Crystal; Symmetry; Method; Remark; Enthalpy of formation [eV/atom]; lab value
In2MnSe2S2; C2, #5; r²SCAN+rVV10; -; -0.8; -
Sn4Ir2La; Pnma, #62; r2SCAN; -; -0.6; -
Sc6Te3SeS2; C2/m; r2SCAN; -; -1.7; -
In2TmLiCl6; P21/c, #14; r²SCAN+rVV10; -; -1.9; -
Ni2CoZr3Si3; P-62m, #189; r2SCAN; -; -0.8; -
YMnNiSi2; I-4m2; r2SCAN; -; -0.7; -
BiSn3Pt4Ba2; P-4m2, #115; r2SCAN; -; -0.8; -
Th3N4; R-3m; PBEsol; -; -1.7; formation enthalpy = -309 kcal/mol (298 K)
GaInSe3; P61, #169; r²SCAN+rVV10; -; -0.7; -
NiCuTeO6; P42nm, #102; r²SCAN+U; -; -0.9; -
MoTaSSe3; P3m1, #156; HSE06+D3(BJ); -; -0.9; -
Hg2Mg2S3Se; C2/m, #12; r2SCAN; doubtful: it includes the strain energy of another functional's geometry; -0.9; -